crystal & symmetry & method & cell volume V (Z = 1) [Å³] \\
\hline
TmPt2Cu & P4/mmm & r2SCAN meta-GGA & 64.52 \\